Simulation summary

1. NaBa4B3N6 [Im-3m]: DFT-r2SCAN energy above hull 0.0 meV/atom, cohesive energy 5.22 eV/atom, density 4.62 g/cm³ [expt.: density = 4.61 g/cm³ (cubic, calculated from X-ray cell)]
2. Nb5W3 [P4/mmm]: Eliashberg theory (on r2SCAN's linear response, with PBEsol's spin-orbit correction) Sommerfeld coefficient γ in r2SCAN, with any correction for spin-orbit coupling 24.71 mJ/(mol K²), superconducting temperature by anisotropic Eliashberg theory in r2SCAN, with any correction for spin-orbit coupling 2.2 K, electron-phonon coupling λ 0.56, superconducting temperature by isotropic Eliashberg theory 1.8 K, London penetration depth without defects in r2SCAN, with any correction for spin-orbit coupling 35 nm, coherence length without defects in r2SCAN, with any correction for spin-orbit coupling 307 nm
3. Mo-Ni-Ir compound Mo5NiIr4 [P4/mmm]: DFT-r2SCAN unscreened plasma energy of free electrons 6.32 eV, least unscreened plasma energy over polarisations 4.50 eV, plasmonic quality −ε1/ε2 at 633 nm 0.09, sunlight absorbed by an opaque piece 33 %, daylight through a 10 nm film 12 %, width of hyperbolic range 0.00 eV
4. scheelite-type SrZnF4, p-type carriers: HSE06 + spin-orbit coupling (remark: The holes are so heavy that they may hop rather than move in bands, which the calculation assumes) Seebeck coefficient at 300 K (doping 1e+18 per cm³) 689 μV/K, Seebeck coefficient at 300 K (doping 1e+19 per cm³) 491 μV/K, Seebeck coefficient at 300 K (doping 1e+20 per cm³) 298 μV/K, Seebeck coefficient at 300 K (doping 1e+21 per cm³) 135 μV/K
5. Mn2Fe [C2/c]: DFT-r2SCAN (remark: metallic, and in good metals electrons carry most of the heat) bulk over shear modulus 1.32, longitudinal sound speed 4.95 km/s, transverse sound speed 3.04 km/s, mean sound speed 3.36 km/s, Debye temperature 426 K, minimum lattice thermal conductivity 1.1 W/(m K)
6. TaN(10-11) [P-6m2]/monoclinic Cu2GeSe3(010) Schottky contact: r2SCAN+rVV10 with HSE06 band edges (remark: this method failed a lab check: a barrier's change between two metals on one substrate) electron barrier 0.01 eV, hole barrier 0.47 eV
7. Sc-Ni-Au compound Sc5NiAu4 [P4/mmm]: DFT-r2SCAN calculated band gap 0.00 eV
8. Ba-Ag-Al compound Ba2Ag3Al5 [Ibam]: DFT-r2SCAN elastic constant (C44) 39.1 GPa, elastic constant (C55) 31.9 GPa, elastic constant (C66) 36.0 GPa
9. MgSeO4 [Cmce]: r2SCAN shifted to the HSE06 gap refractive index at long wavelengths 1.74, electronic permittivity 3.02, refractive index at 589 nm 1.76, birefringence at long wavelengths 0.100, birefringence at 589 nm 0.105, Abbe number 54
10. SrHg2F8 (strontium mercury fluoride) [I422]: DFT-r2SCAN density 5.82 g/cm³, energy above competing phases 16 meV/atom, cohesive energy 2.95 eV/atom
11. NaRhF6 [R-3]: DFT (LDA) net moment 0.25 μB per atom
12. Mg7Si8O22(O2) [C2/m], n-type carriers: r2SCAN + spin-orbit coupling (remark: The electrons are so heavy that they may hop rather than move in bands, which the calculation assumes) Seebeck coefficient at 600 K (doping 1e+18 per cm³) -705 μV/K, Seebeck coefficient at 600 K (doping 1e+19 per cm³) -506 μV/K, Seebeck coefficient at 600 K (doping 1e+20 per cm³) -306 μV/K, Seebeck coefficient at 600 K (doping 1e+21 per cm³) -88 μV/K
13. NiSe2 [I41/amd], (001) surface, 9.7 Å film: HISS (remark: doubtful: it includes the strain energy of another functional's geometry) surface energy 0.36 J/m²
14. Y-Ru-Zn compound Y8RuZn2 [C2/m]: DFT-r2SCAN resistivity times mean free path along worst axis 45.3 ×10⁻¹⁶ Ω m², spin polarisation of current 18 %
15. Co-Pt compound CoPt [P-3m1]: MS0 density of states within about 0.2 eV of the Fermi level 0.619 states/eV per atom, mean Fermi velocity 5.342 10⁵ m/s, spin polarisation near the Fermi level -43.13 %, largest spin moment on one atom 2.069 μB [expt.: CoPt (CuAuI type, P4/mmm): ordered moment = 1.6 μB (for Co, atomically ordered)]
16. α-Mg2C3, boron-on-carbon substitution (B_C), on the 2a site, fractional coordinates 0, 0, 0: DFT-HSE06 (remark: further charges may be stable) transition level above valence band (0/-1) 0.56 eV, transition level below conduction band (0/-1) 1.86 eV
17. Y-Bi compound Y4Bi3 [I-43d]: r2SCAN+rVV10 volume 29.3 Å³ per atom
18. Zr-Pd-Al compound ZrPdAl [P-62m]: DFT-r2SCAN mean Bader basin volume (Zr) 14.5 Å³, mean Bader basin volume (Pd) 27.1 Å³, mean Bader basin volume (Al) 11.5 Å³
19. tetragonal NaGdW2O8 [I-4]: DFT-r2SCAN electrons per atom (filled shells, Gd 5d) 1.1, band centre from the valence band top (filled shells, Gd 5d) -3.06 eV, electrons per atom (filled shells, Gd 4f) 7.1, band centre from the valence band top (filled shells, Gd 4f) -2.31 eV, electrons per atom (filled shells, W 5d) 3.1, band centre from the valence band top (filled shells, W 5d) -3.78 eV
20. Nb6RuAu [Pm-3]: HSE03 density of states within about 0.2 eV of the Fermi level 0.499 states/eV per atom, shear modulus (Hill average) 92.42 GPa, Young's modulus (Hill average) 242.8 GPa, elastic constant C11 412.1 GPa, elastic constant C12 119.7 GPa, elastic constant C44 67.39 GPa
21. Cs2LiMnBr5 (cesium lithium manganese bromide) [Cmc2_1]: r2SCAN+U+rVV10 energy of formation -1.71 eV per atom
22. Ba2Cu2NpSe5 [C2/m]: r2SCAN+rVV10 mean electron mass 4.20 electron masses
23. YSb3S6 [P2_1/m], at 300 kelvin: r2SCAN+rVV10 lattice thermal conductivity within one 100 nm grain (a) 0.70 W/(m K), lattice thermal conductivity within one 100 nm grain (b) 2.5 W/(m K), lattice thermal conductivity within one 100 nm grain (c) 0.57 W/(m K)
24. C13H17ClN4O [P-1]: r2SCAN+rVV10 electron density of states mass 8.1 m_e, effective density of conduction states at 300 K 5.8e+20 per cm³, distance to the next conduction band 0.04 eV, hole density of states mass 18 m_e, effective density of valence states at 300 K 1.9e+21 per cm³, distance to the next valence band 0.00 eV